DFT results

Compound	Symmetry	Functional	Remark	Result
NaCaFeH6	F-43m	r²SCAN	-	net moment per formula unit 0.00 μB
monoclinic Li6Mn5SbO12	#12	PBE+U	another spin order may be lower	total spin moment 22.01 μB per formula unit
tetragonal CoNi4Rh4	#139	r²SCAN	-	net moment 8.83 μB/formula unit
LiV4O4F	P21/m	r2SCAN+rVV10	-	total magnetic moment 0.00 μB per formula unit